Simulation summary

Formula & Symmetry & System & Functional & Remark & Result \\
\hline
MnPt (110)/Cu₂S (100) stack & - & - & r2SCAN+rVV10 & - & shortest interfacial contact distance 2.38 Å; interfacial dipole energy -0.77 eV \\
Ba2BiInS5 & Cmc21 & - & Boltzmann equation in r2SCAN & - & coherence fraction κC/(κP + κC) at 300 K from r2SCAN BTE calculations 12.35 %; ratio of the largest to the smallest principal lattice thermal conductivity at 300 K calculated with r2SCAN 2.88; minimum over directions of the r2SCAN lattice thermal conductivity (LTC) at 300 K 0.82 W/(m K); mean relative phonon linewidth at 300 K (r2SCAN) 3.4 %; isotropic average of the lattice thermal conductivity tensor at 300 K (Boltzmann transport, r2SCAN meta-GGA) 1.37 W/(m K) \\
C₁₄H₁₂S₆ & C2/c & - & r2SCAN+rVV10 & - & effective mass mn* for electrons 2° away from the a axis 3.8 m0; electron effective mass me* at 2° from the (001) normal 11 m0; electron mass parallel to the b-axis 13 m0 \\
GaAlTe₂ & P6̄m2 & at T = 600 K & r2SCAN+rVV10 & - & lattice thermal conductivity κL in the a direction 8.5 W/(m K); phonon thermal conductivity along b 8.5 W/(m K); κL,c 0.50 W/(m K) \\
Cr₂SeSI₂ & P2₁/m & - & DFT-HSE06 & - & computed direct band gap 1.24 eV \\
Fe₄Ru₃Pd & P6̄m2 & - & DFT-r2SCAN & - & V/N 13.2 Å^3/atom \\
Tl₃NpSb₃Se₈ & R3̄m & - & r2SCAN+rVV10 & - & net magnetic moment μ 0.00 μB/atom \\
trigonal SiO₂ (011̄1) with a rhombohedral Al₂O₃ (011̄2) overlayer & - & - & r2SCAN+rVV10 with HSE06 band edges & - & valence band offset Ev(Al₂O₃) − Ev(SiO₂) 0.62 eV; conduction band offset Ec(Al₂O₃) − Ec(SiO₂) 0.95 eV \\
Cs₂AuZnO & P2₁/m & - & r2SCAN+rVV10 & - & lightness in the CIE L*a*b* color space 56; color coordinate a* 10; CIELAB b* 0.00; CIE 1976 a,b chroma 10 \\
NbMoN & P4/nmm & - & DFT-PBEsol & - & electronic DOS in a window of about ±0.4 eV centered on the Fermi energy 0.314 states/eV per atom \\
Zr2NbAu & P4/mmm & - & DFT-r2SCAN & - & real part of the dielectric function at 633 nm -5.3; imaginary part of the dielectric function at 633 nm 20 \\
DyNiSb & F4̄3m & - & DFT-r2SCAN & - & phonon free energy at 50 K 25 meV/atom; phonon free energy at 100 K 21 meV/atom; phonon free energy at 200 K 0.0 meV/atom; phonon free energy at 298 K -33 meV/atom; phonon free energy at 600 K -178 meV/atom; phonon free energy at 1000 K -429 meV/atom \\
Bi₄S₃OCl₄ & P3m1 & - & GW (G0W0@r2SCAN) & - & computed Eg^dir 2.725 eV \\
ordoñezite (zinc antimonate) & - & interstitial H & DD-RSH-CAM & - & (+/0) defect level above the top of the valence band 4.07 eV; (+/0) defect level below the bottom of the conduction band 0.03 eV \\
CuLuTe₂ & R3̄m & - & DFT-HSE06 & - & effective mass of electrons 0.27 m0 \\
AgPdRhO4 & Imma & (110) surface, ending in Ag over 2 O, from the bulk band edges & DFT-HSE06 & - & surface ionization potential (IP) 5.25 eV \\
Ba2VO4 & P21/c & - & r2SCAN+U & - & paramagnetic Curie temperature θp 1.2 K \\
YCuSnSe2S & Cmcm & electrons & HSE06 + spin-orbit coupling & - & thermopower at 900 K for a doping level of 1e+18 cm⁻³ -747 uV/K; thermopower at 900 K for a doping level of 1e+19 cm⁻³ -549 uV/K; thermopower at 900 K for a doping level of 1e+20 cm⁻³ -351 uV/K; thermopower at 900 K for a doping level of 1e+21 cm⁻³ -158 uV/K \\
P4/nmm Bi2OS2(001) on Pm-3m SrTiO3(100), fit 2 & - & - & r2SCAN+rVV10 with HSE06 band edges & - & valence band offset Ev(Bi₂OS₂) − Ev(SrTiO₃) 1.62 eV; conduction band offset Ec(Bi₂OS₂) − Ec(SrTiO₃) -0.776 eV \\
NiPdSb & P4/nmm & - & DFT-r2SCAN & - & hyperbolic bandwidth 0.00 eV; average imaginary part of the interband relative permittivity (800–2500 nm) 31 \\
BaRuOF₄ & Pbcm & - & DFT-r2SCAN & - & first moment of the normalized barium partial phonon density of states 91 cm-1; first moment of the normalized ruthenium partial phonon density of states 268 cm-1; first moment of the normalized oxygen partial phonon density of states 451 cm-1; first moment of the normalized fluorine partial phonon density of states 283 cm-1 \\
GaP (110) with a Sr₃P₄ (010) overlayer & - & - & r2SCAN+rVV10 with HSE06 band edges & - & valence band offset Ev(Sr₃P₄) − Ev(GaP) 0.520 eV; conduction band offset Ec(Sr₃P₄) − Ec(GaP) -0.192 eV \\
FrRb₂Ag₃Bi₂ & R3̄m & - & DFT-PBEsol & without LO-TO splitting & highest-frequency Γ mode without LO–TO splitting 176 cm-1 \\
cadmium(II) bromide & - & Tl-for-Cd substitution in a sheet, 1 out of 12 & HSE12s & - & electron affinity 5.92 eV \\
amorphous lead niobium bismuth oxide (Pb₀.₃₈Nb₀.₃₂Bi₀.₃O₁.₆₃) & - & - & r2SCAN+rVV10 & a learned potential made the glass & material density 6.977 g cm⁻³; Young's modulus (Y) 37.367 GPa; ⟨CN_cation⟩ 5.142; average nearest-neighbor bond length 2.224 Å; formation energy per atom (E_form) -1.969 eV atom⁻¹ \\
a-Si₃₀.₄Y₇.₁Ca₂O₃₄.₅N₂₆ & - & - & r2SCAN+rVV10 & a learned potential made the glass & mean Born charge of Ca 2.49 e; mean Born charge of N -2.29 e; mean Born charge of O -1.97 e; mean Born charge of Si 3.18 e; mean Born charge of Y 3.62 e \\
NiZnGa & Amm2 & - & DFT-r2SCAN & - & V/N 14.8 Å^3/atom \\
dipotassium oxide & - & nanosheet & DFT-r2SCAN & - & computed E_gap 0.74 eV \\
BaSr₃Ge₂ & Pmc2₁ & at T = 300 K & DFT-r2SCAN & - & median heat-carrier MFP 10 nm; median vg (heat carriers) 1.6 km s⁻¹; median relaxation time of heat-carrying phonons 6.1 ps \\
Y5RuAu4 & P4/mmm & - & DFT-r2SCAN & - & elastic shear modulus 36.2 GPa; Young's modulus (Y) 96.8 GPa; Poisson coefficient 0.34; D_calc 9.92 g cm⁻³; bulk modulus under hydrostatic loading 99.1 GPa; universal elastic anisotropy index 0.01 \\
Zn₂Cd₃SeS₄ & Cm & - & DFT-r2SCAN & - & lowest optical-branch frequency at the BZ center (negative for an imaginary mode) 45.96 cm-1; average ε∞ 5.694; static refractive index n(0) averaged over directions 2.386 \\
Sb₂Te₂S & R3̄m & - & r2SCAN + spin-orbit coupling & The undoped crystal's own electrons and holes change the coefficient by 10 μV/K or more up to 10¹⁸ per cm³ at 300 K, up to 10¹⁹ at 600 K and up to 10¹⁹ at 900 K, and the second set's often at heavier doping and lower temperature too. Those values hang on the gap, and on giving electrons and holes the same relaxation time. r2SCAN usually makes a gap too narrow. HSE06 gives these bands a gap of 0.15 eV & Seebeck coefficient at zero doping and T = 300 K -26 uV/K \\